We ran r²SCAN on Ti₂V₂GeSi (P4mm, No. 99) (remark: elastically unstable) and found that its elastic constant (C11) is 184 GPa, its elastic constant (C12) is 203 GPa, its elastic constant (C13) is 91.6 GPa, its elastic constant (C33) is 350 GPa, its elastic constant (C44) is 98.5 GPa and its elastic constant (C66) is 160 GPa.